Within r2SCAN+U+rVV10, Rb2Cu2Cl5 (space group Ima2) is found to have a net magnetization of 0.032 T and an electron spin polarisation at ε_F of -77 %.